{"formula": "ordered Hf0.25Zr0.75O2", "sg": "#121", "xc": "GGA-PBEsol", "unit-cell volume [Å³]": 264.9, "number of atoms in the cell": 24, "volume per atom [Å³]": 11.04}
{"formula": "Zr3TaS8", "sg": "#166", "xc": "rVV10", "conventional cell volume (hexagonal axes) [Å³]": 812.7, "number of formula units Z": 3, "volume per atom [Å³]": 22.57}
{"formula": "La8Bi2AsP3Te2", "sg": "C2/m", "xc": "GGA-PBEsol", "unit-cell volume (Z = 2) [Å³]": 969.9}
{"formula": "TaNbCoSi2", "sg": "#44", "xc": "mBEEF", "volume of the conventional unit cell [Å³]": 136.2, "number of atoms in the cell": 10, "volume per atom [Å³]": 13.62}
{"formula": "Ti3CN2", "sg": "#71", "xc": "PET-OMAD-S (machine-learned potential)", "unit cell volume [Å³]": 113.5, "number of formula units Z": 2}
{"formula": "Ga3B2As5", "sg": "#160", "xc": "r²SCAN", "volume of the conventional unit cell (hexagonal axes) [Å³]": 571.4, "number of formula units Z": 3}
{"formula": "BaU2Te6", "sg": "#71", "xc": "GGA-PBE", "cell volume V (Z = 2) [Å³]": 620.8}
{"formula": "ZnSiN2", "sg": "#156", "xc": "PBE+D2", "volume of the conventional unit cell [Å³]": 42.36, "number of formula units Z": 1, "volume per atom [Å³]": 10.59}